Simulation summary

the RPA on formation and cohesion (on r2SCAN's orbitals) predicts that zincblende magnesium telluride has a formation energy by the RPA of -1.10 eV per atom and a cohesive energy by the RPA of 2.90 eV per atom. As measured, MgTe (phase not stated) has a cohesive energy of 132 kcal/mol (four-coordinate structure). As measured, MgTe (wurtzite, P63mc) has a formation enthalpy of -209.3 kJ/mol (298 K).
the RPA on formation and cohesion (on r2SCAN's orbitals) gives B3Ni4Ta4 (P-6m2) a formation energy by the RPA of -0.23 eV per atom and a cohesive energy by the RPA of 6.24 eV per atom.
the RPA on formation and cohesion (on r2SCAN's orbitals) gives MnCO3 (P2/c) (remark: from α-Mn and O2 molecules) a formation energy by the RPA of -1.749 eV per atom. As measured, MnCO3 (rhodochrosite, R-3c) has a formation enthalpy of -894.1 kJ/mol (298.15 K).
the RPA on formation and cohesion (on r2SCAN's orbitals) gives ScPd2Ge (Fm-3m) a formation energy by the RPA of -0.81 eV per atom and a cohesive energy by the RPA of 4.54 eV per atom.